PBEsol run on monoclinic Cd₃HgS₃Se (No. 6) finished: hole mass (harmonic mean over directions) = 0.151 m_e, shear modulus (Hill average) = 16.25 GPa, Young's modulus (Hill average) = 44.60 GPa, Poisson's ratio (Hill average) = 0.372, longitudinal speed of sound in a polycrystal = 3.725 km/s, transverse speed of sound in a polycrystal = 1.679 km/s
HSE06+SOC run on orthorhombic PtGeSe (No. 29), mobile holes (h⁺) finished: Seebeck coefficient at 300 K (doping 1e+18 per cm³) = 466 μV/K, Seebeck coefficient at 300 K (doping 1e+19 per cm³) = 282 μV/K, Seebeck coefficient at 300 K (doping 1e+20 per cm³) = 156 μV/K, Seebeck coefficient at 300 K (doping 1e+21 per cm³) = 55 μV/K
BEEF-vdW run on tetragonal BaZn₂Sb₂ (No. 129), (100) slab, thickness t = 7.6 Å (remark: doubtful: it includes the strain energy of another functional's geometry) finished: surface energy = 0.39 J/m²
HSE06 run on tetragonal GdFeO₄ (No. 141) finished: sizes of the largest moments within atomic spheres (Gd) = 6.90 μB, sizes of the largest moments within atomic spheres (Fe) = 2.33 μB
HSE06+SOC run on monoclinic Ca₂ZrSi₄O₁₂ (No. 11), mobile electrons finished: highest power factor over relaxation time (300 K) = 2.5 ×10¹⁰ W/(m K² s), highest power factor over relaxation time (600 K) = 4.6 ×10¹⁰ W/(m K² s), highest power factor over relaxation time (900 K) = 5.5 ×10¹⁰ W/(m K² s)
r2SCAN+rVV10 run on NdVO4 (I41/amd) (remark: 4f moments left out) finished: net moment = 0.00 μB per atom
r2SCAN run on L12 titanium trialuminide, at a temperature of 600 K finished: frequency below which heat is carried (50%) = 189 cm-1, frequency below which heat is carried (90%) = 286 cm-1
r2SCAN run on Co7As4 (Amm2) finished: net moment = 0.04 μB per atom
r2SCAN run on tetragonal Zr₄Co₄Si₇ (No. 139) finished: field gradient Vzz (Co) = 2.76 ×10²¹ V/m², field gradient's asymmetry (Co) = 0.95, quadrupole coupling size (Co) = 28.0 MHz, highest NQR line (Co) = 5.42 MHz
r2SCAN+rVV10 with HSE06 band edges run on CsTmZnTe3 (Cmcm), Mg on Tm's site (remark: further charges may be stable) finished: unpaired electrons outside 4f shells (charge 0) = 1, unpaired electrons outside 4f shells (charge -1) = 0.00
r2SCAN run on orthorhombic BaScF₅ (No. 71) (remark: has imaginary modes; without LO-TO splitting) finished: top optical phonon = 527 cm⁻¹
r2SCAN run on tetragonal Nb₄O₅ (No. 137), (201) slab (remark: on (201), next to Nb) finished: barrier to splitting adsorbed CH4 in r2SCAN = 0.33 eV, barrier to splitting gaseous CH4 in r2SCAN = 0.189 eV, energy of CH4's fragments side by side in r2SCAN = -0.64 eV, transition-state energy for splitting CH4 in r2SCAN = 0.19 eV
r2SCAN+U run on MnAl2TeO8 (Cmmm), at 600 K finished: lattice thermal conductivity = 15 W/(m K), isotopically pure lattice thermal conductivity = 16 W/(m K), lattice thermal conductivity in 100 nm grains = 11 W/(m K), lattice thermal diffusivity = 4.0 mm²/s, isochoric heat capacity = 3.84 MJ/(m³ K), heat capacity weighted anharmonic linewidth percent of frequency = 1.7
r2SCAN run on rock salt germanium monosulfide (No. 225) finished: energy of formation = -0.16 eV per atom [experimental value: GeS (orthorhombic, Pnma): formation enthalpy -69 kJ/mol, or -0.358 eV/atom]
PBEsol run on monoclinic Co₂Ni₃Pd₃ (No. 10), uniaxial strain ε = +1% along [010] finished: density of states within about 0.2 eV of the Fermi level = 1.171 states/eV per atom, spin polarisation near the Fermi level = -70.49 %, largest spin moment on one atom = 1.845 μB, energy relative to the unstrained cell = 0.885 meV/atom, uniaxial stress, positive in tension = 2.183 GPa
HSE06+D3(BJ) run on monoclinic HfTi₂VSe₈ (No. 10), 2D slab, 1-layer slab finished: density of states within about 0.2 eV of the Fermi level = 0.123 states/eV per atom, spin polarisation near the Fermi level = 41.88 %, largest spin moment on one atom = 1.464 μB
r2SCAN+rVV10 run on monoclinic Bi₂Hg₃S₂Cl₈ (No. 12), at a temperature of 300 K finished: lattice thermal conductivity = 0.80 W/(m K), isotopically pure lattice thermal conductivity = 0.80 W/(m K), lattice thermal conductivity in 100 nm grains = 0.67 W/(m K), lattice thermal diffusivity = 0.54 mm²/s, isochoric heat capacity = 1.48 MJ/(m³ K), heat capacity weighted anharmonic linewidth percent of frequency = 6.4
r2SCAN run on monoclinic Mn₄Si₃ (No. 10) finished: energy of formation = -0.34 eV per atom
r2SCAN run on rhombohedral Ga₃Al₂As₄Sb (No. 160), using the Ga₃Al₂P₄Sb cell parameters finished: lowest optical phonon at the zone centre (negative if imaginary) = 36.73 cm⁻¹
r2SCAN+rVV10 run on monoclinic CsHg₅Cl₁₁ (No. 12), (111̄) slab, terminated by half a plane of CsCl₂ over Cl, from the bulk band edges finished: surface ionization energy = 6.99 eV
SevenNet-0 (machine-learned potential) run on Sn2ClF5 (I4mm) finished: energy of formation = -2.16 eV per atom
HSE06 run on rhombohedral CdAlSbSe (No. 160) finished: theoretical band gap = 1.27 eV
r2SCAN run on tetragonal Y₃MgNi₂ (No. 123) finished: interband ε2 (3 eV) = 9.6, interband ε2 (5 eV) = 8.4
r2SCAN run on orthorhombic TiCrMn (No. 74) finished: magnetisation = 0.25 T, spin polarisation at Fermi level = 13 %
r2SCAN+SOC run on orthorhombic CaCr₂S₄ (No. 74) finished: spin magnetisation = 0.51 T
r2SCAN+rVV10 run on monoclinic Rb₂Po₅ (No. 12) finished: width of hyperbolic range = 0.51 eV, mean interband ε2 from 800 to 2500 nm = 14
r2SCAN run on zinc silicate-II, Mn(Si) center, site fraction 1/4 finished: theoretical widest gap near the Fermi level = 0.997 eV, theoretical gap between filled and empty levels = 0.000 eV [experimental value: undoped Zn2SiO4 (willemite, R-3): band gap 5.4 eV]
HSE06 run on ScRhCoCd (Imm2) finished: net moment = 0.35 μB per atom
r2SCAN run on monoclinic YCrO₄F (No. 12) finished: mean Bader charge (Y) = 2.36 e, mean Bader charge (Cr) = 2.23 e, mean Bader charge (O) = -0.95 e, mean Bader charge (F) = -0.79 e
r2SCAN run on Ag2Ga6Al (R3) finished: width of hyperbolic range = 0.00 eV, mean interband ε2 from 800 to 2500 nm = 93
r2SCAN run on trigonal LiAgPtCl₆ (No. 163) finished: mean Bader basin volume (Li) = 3.5 Å³, mean Bader basin volume (Ag) = 19.1 Å³, mean Bader basin volume (Pt) = 14.5 Å³, mean Bader basin volume (Cl) = 26.8 Å³
HISS+SOC run on tetragonal In₂TeS₄ (No. 87) finished: theoretical band gap = 2.85 eV